First-principles data

The (V_Sc–Si_Sc) defect complex in cubic Sc2O3 was studied in r²SCAN (remark: the host may rearrange around Si_Sc–v_Sc(+1)), where its (1+/2-) transition level above the valence band equals 0.99 eV.
HoTc2 [P6_3/mmc, hexagonal] was studied in r²SCAN, where its CIELAB lightness L* equals 83, its CIE a* equals 1, its b* (CIELAB color) equals 1 and its C* value in CIELAB color space equals 2.
BaCaZnBi2 [Cmc2_1, orthorhombic] (at 300 K) was studied in r²SCAN+rVV10, where its upper cut-off frequency enclosing 50% of the integrated spectral thermal conductivity κ(ω) equals 34 cm⁻¹ and its upper cut-off frequency enclosing 90% of the integrated spectral thermal conductivity κ(ω) equals 88 cm⁻¹.
Within r²SCAN with spin–orbit coupling, Sc2NiPtSb2 [Pm, monoclinic] is found to have a spin-orbit-induced spin splitting in the valence band of 0.00 meV, a spin splitting of the conduction band of 8 meV and a spin-splitting parameter α of the conduction band of 0.14 eV Å.
Si_Ga in chalcopyrite AgGaS2 (in the growth that favours it most) was studied in r²SCAN with HSE06 band edges, where its ΔHf (EF = E_VBM + Eg/2) equals 0.38 eV.
Cs3ThU3Se8 [R-3m, rhombohedral] was studied in r²SCAN+rVV10, where its average Bader volume per Cs atom equals 38.7 Å³, its average Bader volume per Th atom equals 22.4 Å³, its average Bader volume per U atom equals 22.8 Å³ and its average Bader volume per Se atom equals 38.6 Å³.
Within r²SCAN, Au3InGa2 [P2_1/m, monoclinic] is found to have a width of the energy range where the principal components of Re ε differ in sign of 0.00 eV and an average interband dielectric loss factor ε″ over the 800–2500 nm band of 52.
Sr2NpO2N2 [I4/mmm] was studied in r²SCAN, where its CBM effective mass equals 1.60 m0.
Within r²SCAN+U, Sr10CuRu4O20 [I4/m, tetragonal] is found to have a distance to the convex hull of 0.0 meV per atom and a mass density of 5.75 g/cc.
DyNiSn [Pnma] was studied in r²SCAN, where its DOS at EF equals 0.53 per eV per atom.
LiBaPuSe3 [Cmcm] was studied in r²SCAN+rVV10, where its V/N equals 27.2 Å3/atom.
Within r²SCAN, the 99Ru Mössbauer resonance in Ca3Ru2Ge4 [C2/m, monoclinic] is found to have a Ru isomer shift δ (vs. Ru metal) of -0.39 mm/s, a Ru quadrupole coupling constant of -0.28 mm/s, a Vzz at the Ru nucleus of -3.68 ×10²¹ V/m² and an asymmetry parameter η of the Ru EFG tensor of 0.59.